Computed values

Formula & Symmetry & System & Functional & Remark & Calculated electronic band gap [eV] & lab value \\
\hline
RhSc2 & I4/mmm, tetragonal & - & DFT (r2SCAN) & - & 0.0 & - \\
CsLiMgO2 & C2/m, monoclinic & - & hybrid DFT (HSE06) & - & 5.0 & - \\
ClHSTi & R3m, rhombohedral & ε_biax = -1.6% in the (0001) plane & r2SCAN+D3(BJ) & - & 1.5 & - \\
O6Pb2TiZr & Cm, monoclinic & - & optB88-vdW & - & 2.8 & - \\
PtScSi2 & Pnma, orthorhombic & - & DFT (r2SCAN) & - & 0.0 & - \\
C15H23AlSi & P-1, triclinic & - & hybrid DFT (HSE06) & - & 3.5 & - \\
Fe2CrCSn & P4/mmm & +1% biaxial strain in the (001) plane & PBEsol+DMFT & - & 0.0 & - \\
PdSb3Se6 & P21/m & - & hybrid DFT (HSE06) & - & 0.0 & - \\
BrCl2CsCu2 & P21/m, monoclinic & - & hybrid DFT (HSE06) & - & 3.4 & - \\
Ba2O6PaV & Fm-3m, cubic & - & hybrid DFT (HSE06) & - & 2.6 & - \\
Al3As5GaSc & Imm2, orthorhombic & - & B1WC & - & 2.0 & - \\
wurtzite BP & P63mc, hexagonal & ε_biax = +0.75% in the (11-20) plane & hybrid DFT (HSE06) & - & 1.7 & unstrained BP (phase not stated): band gap = 2.1 eV (indirect, approximate) \\
HgSb2 & Pna21 & - & hybrid DFT (HSE06) & - & 0.6 & - \\
AsTiZr & I4/mmm, tetragonal & (100) face, 3.7 Å thick & HISS & - & 0.0 & - \\
BaH4O4P2 & Ccce, orthorhombic & - & hybrid DFT (HSE06) & - & 6.6 & - \\
AsBa3ClO & P21/m, monoclinic & - & r2SCAN+rVV10 & - & 1.7 & - \\
CoGaS & Pmn21, orthorhombic & - & hybrid DFT (HSE06) & doubtful & 0.5 & - \\
C2H2N2S & Pnma & at 8 GPa & PBE0 & - & 3.5 & - \\
AsCuLa2S5 & Ima2, orthorhombic & in the unit cell of La2CuSbS5 & GW (G₀W₀@PBE) & - & 2.3 & - \\
Sc2W3O12 & Pbcn & - & hybrid DFT (HSE06) & - & 5.8 & - \\
O12OsY6 & R-3, rhombohedral & - & hybrid DFT (HSE06) & - & 1.5 & - \\
Y2Co3Ge & P63/mmc & (10-10) surface, 9.0 Å film & hybrid DFT (HSE06) & - & 0.0 & - \\
Cu3MnO9Rh4 & P-6m2, hexagonal & - & r2SCAN+U & - & 0.2 & - \\
SiTe3Tl & C2/m, monoclinic & - & DFT (LDA) & - & 0.0 & - \\